| crystal | space group | theory | remark | result |
|---|---|---|---|---|
| Mg₆PdO₈ | Fm-3m | r2SCAN meta-GGA | - | elastic constant (C11) 276 GPa; elastic constant (C12) 83.2 GPa; elastic constant (C44) 115 GPa |
| LaBi₂O₄Te | P4/mmm | r2SCAN meta-GGA | - | elastic constant (C11) 122 GPa; elastic constant (C12) 79.6 GPa; elastic constant (C13) 28.3 GPa; elastic constant (C33) 70.2 GPa; elastic constant (C44) 17.8 GPa; elastic constant (C66) 61.5 GPa |
| C2H8Co2O8P2 | P21/c | r2SCAN+rVV10 | - | elastic constant (C11) 123 GPa; elastic constant (C12) 30.1 GPa; elastic constant (C13) 37.9 GPa; elastic constant (C22) 107 GPa; elastic constant (C23) 25.2 GPa; elastic constant (C33) 117 GPa |
| Rb₂SrCr₂O₈ | R-3m | r2SCAN meta-GGA | - | elastic constant (C11) 60.9 GPa; elastic constant (C12) 36.2 GPa; elastic constant (C13) 27.5 GPa; elastic constant (C33) 80.6 GPa; elastic constant (C44) 20.6 GPa; elastic constant (C14) 0.2 GPa |
| C15 LaRh2 | Fd-3m | r2SCAN meta-GGA | - | elastic constant (C11) 185 GPa; elastic constant (C12) 127 GPa; elastic constant (C44) 60.7 GPa |
| PdPt₆Zn₅ | Immm | r2SCAN meta-GGA | - | elastic constant (C11) 268 GPa; elastic constant (C12) 173 GPa; elastic constant (C13) 173 GPa; elastic constant (C22) 235 GPa; elastic constant (C23) 174 GPa; elastic constant (C33) 267 GPa |
| TiTa₂Fe₃ | P4/mmm | r2SCAN meta-GGA | - | elastic constant (C11) 317 GPa; elastic constant (C12) 113 GPa; elastic constant (C13) 110 GPa; elastic constant (C33) 320 GPa; elastic constant (C44) 79.6 GPa; elastic constant (C66) 81.3 GPa |
| C₆H₄AgN₃O₃ | P-1 | r2SCAN+rVV10 | - | elastic constant (C24) 10.6 GPa; elastic constant (C25) 3.4 GPa; elastic constant (C26) 1.7 GPa; elastic constant (C34) 5.4 GPa; elastic constant (C35) 14.1 GPa; elastic constant (C36) 3.0 GPa |
| SrCaGa₂Sn₂ | P6₃/mmc | r2SCAN meta-GGA | - | elastic constant (C11) 101 GPa; elastic constant (C12) 31.6 GPa; elastic constant (C13) 24.4 GPa; elastic constant (C33) 61.2 GPa; elastic constant (C44) 36.3 GPa |
| henmilite Ca₂Cu[B(OH)₄]₂(OH)₄ | P-1 | r2SCAN meta-GGA | - | elastic constant (C11) 81.4 GPa; elastic constant (C12) 24.0 GPa; elastic constant (C13) 29.6 GPa; elastic constant (C22) 89.4 GPa; elastic constant (C23) 26.6 GPa; elastic constant (C33) 87.7 GPa |
| Cu3Si | Pmm2 | r2SCAN meta-GGA | - | elastic constant (C11) 206 GPa; elastic constant (C12) 113 GPa; elastic constant (C13) 137 GPa; elastic constant (C22) 296 GPa; elastic constant (C23) 108 GPa; elastic constant (C33) 222 GPa |
| YZrIr | Pnma | r2SCAN meta-GGA | - | elastic constant (C11) 158 GPa; elastic constant (C12) 81.2 GPa; elastic constant (C13) 85.7 GPa; elastic constant (C22) 165 GPa; elastic constant (C23) 93.7 GPa; elastic constant (C33) 144 GPa |
| Sc₆Ru₅Au | Immm | r2SCAN meta-GGA | - | elastic constant (C11) 226 GPa; elastic constant (C12) 96.3 GPa; elastic constant (C13) 118 GPa; elastic constant (C22) 241 GPa; elastic constant (C23) 98.4 GPa; elastic constant (C33) 229 GPa |
| C₁₁H₆O₄ | P-1 | r2SCAN+rVV10 | - | elastic constant (C24) 2.6 GPa; elastic constant (C25) -1.7 GPa; elastic constant (C26) 1.0 GPa; elastic constant (C34) -8.7 GPa; elastic constant (C35) -3.5 GPa; elastic constant (C36) 1.3 GPa |
| LaTaO₄ | C2/c | r2SCAN meta-GGA | - | elastic constant (C44) 64.8 GPa; elastic constant (C55) 60.6 GPa; elastic constant (C66) 51.2 GPa; elastic constant (C15) 25.2 GPa; elastic constant (C25) 5.5 GPa; elastic constant (C35) -17.4 GPa |
| La₅FeRe₃O₁₆ | P-1 | r2SCAN+U | - | elastic constant (C44) 64.4 GPa; elastic constant (C55) 71.1 GPa; elastic constant (C66) 71.7 GPa; elastic constant (C14) 6.3 GPa; elastic constant (C15) -0.7 GPa; elastic constant (C16) -12.6 GPa |
| Co₅Ir | C2/m | r2SCAN meta-GGA | - | elastic constant (C46) -3.5 GPa |
| Ba2Cr2Ti4O13 | C2/m | r2SCAN+U | - | elastic constant (C46) 9.1 GPa |
| BaLaCoNbO6 | P1 | r2SCAN+U | - | elastic constant (C11) 222 GPa; elastic constant (C12) 83.1 GPa; elastic constant (C13) 121 GPa; elastic constant (C22) 227 GPa; elastic constant (C23) 122 GPa; elastic constant (C33) 235 GPa |
| Y₄SeS₅ | Immm | r2SCAN+rVV10 | - | elastic constant (C11) 137 GPa; elastic constant (C12) 49.2 GPa; elastic constant (C13) 50.7 GPa; elastic constant (C22) 140 GPa; elastic constant (C23) 41.7 GPa; elastic constant (C33) 133 GPa |
| CsVPS₅ | P-1 | r2SCAN+rVV10 | - | elastic constant (C11) 75.2 GPa; elastic constant (C12) 4.5 GPa; elastic constant (C13) 7.1 GPa; elastic constant (C22) 16.0 GPa; elastic constant (C23) 6.5 GPa; elastic constant (C33) 32.3 GPa |
| AgSbAsO6 | C2/c | r2SCAN meta-GGA | - | elastic constant (C44) 33.9 GPa; elastic constant (C55) 28.0 GPa; elastic constant (C66) 74.3 GPa; elastic constant (C15) 6.0 GPa; elastic constant (C25) 1.5 GPa; elastic constant (C35) 12.2 GPa |
| PdAg₄Au₃ | C2/m | r2SCAN meta-GGA | - | elastic constant (C46) -0.9 GPa |
| Pt₂GeBi₃ | Pm | r2SCAN+rVV10 | - | elastic constant (C44) 29.2 GPa; elastic constant (C55) 58.5 GPa; elastic constant (C66) 45.5 GPa; elastic constant (C15) -5.3 GPa; elastic constant (C25) 3.1 GPa; elastic constant (C35) -8.0 GPa |
| ZnMnZrS₄ | Imma | r2SCAN meta-GGA | - | elastic constant (C44) 38.0 GPa; elastic constant (C55) 38.9 GPa; elastic constant (C66) 21.5 GPa |
| RbNbO₃ | P-1 | r2SCAN meta-GGA | - | elastic constant (C45) -2.0 GPa; elastic constant (C46) -7.0 GPa; elastic constant (C56) -0.5 GPa |
| Ba2Ir5B4 | Fmmm | r2SCAN meta-GGA | - | elastic constant (C11) 379 GPa; elastic constant (C12) 95.0 GPa; elastic constant (C13) 99.9 GPa; elastic constant (C22) 259 GPa; elastic constant (C23) 116 GPa; elastic constant (C33) 380 GPa |
| VO₂Te | C2/m | r2SCAN+U+rVV10 | - | elastic constant (C11) 273 GPa; elastic constant (C12) 124 GPa; elastic constant (C13) 1.0 GPa; elastic constant (C22) 203 GPa; elastic constant (C23) 7.7 GPa; elastic constant (C33) 39.2 GPa |
| GaVO₂ | C2/m | r2SCAN+U | - | elastic constant (C11) 182 GPa; elastic constant (C12) 56.5 GPa; elastic constant (C13) 93.1 GPa; elastic constant (C22) 255 GPa; elastic constant (C23) 80.3 GPa; elastic constant (C33) 406 GPa |
| Ca₃Rh₈In | R3m | r2SCAN meta-GGA | - | elastic constant (C11) 225 GPa; elastic constant (C12) 112 GPa; elastic constant (C13) 104 GPa; elastic constant (C33) 238 GPa; elastic constant (C44) 45.2 GPa; elastic constant (C14) -11.1 GPa |
| La2Au4InGa3 | P-4m2 | r2SCAN meta-GGA | - | elastic constant (C11) 137 GPa; elastic constant (C12) 59.8 GPa; elastic constant (C13) 88.7 GPa; elastic constant (C33) 124 GPa; elastic constant (C44) 39.2 GPa; elastic constant (C66) 25.4 GPa |
| CaSnN2 | I-42d | r2SCAN meta-GGA | elastically unstable | elastic constant (C11) 242 GPa; elastic constant (C12) 68.5 GPa; elastic constant (C13) 84.2 GPa; elastic constant (C33) 71.4 GPa; elastic constant (C44) 63.6 GPa; elastic constant (C66) -3.9 GPa |